{"compound": "Sr6AgPt", "space_group": "R-3", "method": "GGA-PBEsol", "volume of the conventional unit cell (hexagonal axes, 24 atoms) [Å³]": 1029, "volume per atom [Å³]": 42.88}
{"compound": "CaMn2Bi2", "space_group": "P2_1/m", "method": "GGA-PBEsol", "remark": "not the ground state", "unit-cell volume [Å³]": 234.6, "number of atoms in the cell": 10, "volume per atom [Å³]": 23.46}
{"compound": "Au2Cr3O12", "space_group": "I41/a", "method": "r2SCAN+U", "unit cell volume (68 atoms) [Å³]": 1803}
{"compound": "YCuW2O8", "space_group": "P-1", "method": "r²SCAN", "unit cell volume (12 atoms) [Å³]": 154.3}
{"compound": "Gd2Ni2O5", "space_group": "Pmc2_1", "method": "r2SCAN+U", "unit-cell volume [Å³]": 222.1, "number of formula units Z": 2, "volume per atom [Å³]": 12.34}
{"compound": "spinel germanium nitride", "method": "revTPSS", "conventional cell volume (Z = 8) [Å³]": 573.7}
{"compound": "calcium astatide", "space_group": "P-3m1", "method": "PET-MAD-S 1.6+D3(BJ) (machine-learned potential)", "volume of the conventional unit cell (3 atoms) [Å³]": 125.8}
{"compound": "Hf3Ni4Bi4", "space_group": "I-42m", "method": "r²SCAN", "unit cell volume [Å³]": 464.4, "number of formula units Z": 2}
{"compound": "Ga5NAs4", "space_group": "I-4m2", "method": "HSE", "volume of the conventional unit cell [Å³]": 402.7, "number of formula units Z": 2}
{"compound": "SrGa2(SeO3)4", "space_group": "P-1", "method": "r²SCAN", "unit cell volume [Å³]": 523.6, "number of atoms in the cell": 38}
{"compound": "ScGaMoO6", "space_group": "P4_2nm", "method": "r²SCAN", "cell volume V (18 atoms) [Å³]": 198.2}
{"compound": "r-boron nitride", "space_group": "R3m", "method": "rVV10", "volume of the conventional unit cell (hexagonal axes) [Å³]": 54.49, "number of atoms in the cell": 6}